Task: estimate the PET-OMat-S (machine-learned potential) result for the (110) surface of M-YTaO4 [C2/c] (4.7 Å film).
Answer: surface energy 0.93 J/m2

Q: What does r²SCAN give for Sc2CoIn8 [#123]?
A: The electrons per atom (filled shells, In 5p) is 2.1 and the band centre from the Fermi level (filled shells, In 5p) is -3.60 eV.

Task: estimate the r²SCAN result for the (110) facet of epsilon-Cu3Sn [#63] (top layer CuSn, then 2 Cu, CuSn and 2 Cu).
Answer: work function 4.55 eV

Q: What does PBEsol+DMFT give for Hf2MoPt [#123]?
A: The largest lasting moment of a d shell in the paramagnet is 0.147 μB, the largest instantaneous moment of a d shell is 1.708 μB and the mass enhancement of the quasiparticles is 1.072.

Q: What does HSE06 give for MgCd3S2Te2 [P3m1]?
A: The formation energy is -0.75 eV/atom.

Q: What does PBE0 give for cesium perrhenate (CsReO4) [#88]?
A: The net magnetic moment is 0.00 μB/atom.

Task: estimate the r²SCAN result for HfRu2Si2 [#139] (on the lattice of HfNi2Si2).
Answer: mean distance to the nearest neighbour 2.363 Å and mean distance from the Ru site to its 4 nearest neighbours 2.272 Å

Task: estimate the r²SCAN+rVV10 result for NaIrCl6 [#15].
Answer: volume 23.3 Å³/atom

Task: estimate the r²SCAN+rVV10 with HSE06 band edges result for a film of Fm-3m Pt(111) on C2/c LiTa3O8(110) (remark: this method failed a lab check: a barrier's change between two metals on one substrate).
Answer: electron barrier 0.844 eV and hole barrier 4.06 eV

Q: What does rVV10 give for CO2 [C2/c]?
A: The lowest optical phonon at the zone centre (negative if imaginary) is -49.07 cm⁻¹.

Q: What does r²SCAN+rVV10 give for AlSnGeSb [#160]?
A: The volume is 28.8 Å³/atom.

Task: estimate the derived from G0W0@HSE06 result for YTa3O9 [#11].
Answer: widening of HSE06's gap by G0W0 0.72 eV

Task: estimate the r²SCAN result for the neutral V_P defect in Cu3GeO2(PO4)2 [#11] (site 2e at 0.5 0.25 0.13, P-rich).
Answer: unrelaxed formation energy 15.05 eV and change of net moment 1 μB

Task: estimate the HSE06 result for WPt2 [#71] (-2.25% uniaxial strain along [100]).
Answer: calculated band gap 0.00 eV

Q: What does r²SCAN give for hexagonal dysprosia?
A: The mean on site force constant (Dy) is 260 N/m and the mean on site force constant (O) is 176 N/m.

Task: estimate the r²SCAN result for Co3Cu [#166].
Answer: net magnetic moment 1.35 μB/atom

Task: estimate the HSE06 result for Cu2MgGeTe4 [#121].
Answer: calculated least direct gap 0.92 eV

Task: estimate the r²SCAN+D4 result for Co3Al2Si3O12 [#230].
Answer: elastic constant C33 326 GPa, elastic constant C44 94.9 GPa and elastic constant C66 94.9 GPa

Task: estimate the HSE06 result for CaSc2O4 [Pnma].
Answer: calculated least direct gap 5.22 eV

Task: estimate the r²SCAN result for Mg14MnZn [#38].
Answer: states at the Fermi level per eV per atom of its element (Mn 3d) 0.73 and states at the Fermi level per eV per atom of its element (Zn 3d) 0.005

Task: estimate the r²SCAN result for MgCdGe2P4 [#82].
Answer: lattice thermal conductivity along a at 300 K by the Boltzmann equation in r2SCAN 13.88 W/(m K), lattice thermal conductivity along b at 300 K by the Boltzmann equation in r2SCAN 13.88 W/(m K), lattice thermal conductivity along c at 300 K by the Boltzmann equation in r2SCAN 13.05 W/(m K), free path beyond which half of the heat is carried at 300 K by the Boltzmann equation in r2SCAN 292.4 nm, mean lattice thermal conductivity with one isotope of each element at 300 K by the Boltzmann equation in r2SCAN 14.25 W/(m K) and share of the heat-carrying phonons' scattering that is by four-phonon collisions at 300 K by the Boltzmann equation in r2SCAN 8.6 %

Task: estimate the r²SCAN result for the Al_La defect in amorphous O-La-Si (18.2 at.% La and 18.2 at.% Si, balance O) (mean over sites, Fermi level at the valence band's top, against fcc Al and double hcp La) (remark: the same calculation in HSE06 failed its lab check; a learned potential made the glass).
Answer: formation energy (charge +1) 1.89 eV, formation energy (charge 0) 2.13 eV and formation energy (charge -1) 6.55 eV

Task: estimate the PET-OMAD-S (machine-learned potential) result for BaMgTe2 [#123].
Answer: lowest optical phonon at the zone centre (negative if imaginary) -104.9 cm⁻¹

Task: estimate the r²SCAN + spin-orbit coupling result for TlCu3Se2 [C2/m].
Answer: r2SCAN gap with the coupling 0.16 eV